NaLi4F5 (R-3m, no. 166) by HSE06 => total magnetic moment 0.00 μB/formula unit
LuCu (Cmcm, no. 63) by r2SCAN => net moment 0.00 μB/formula unit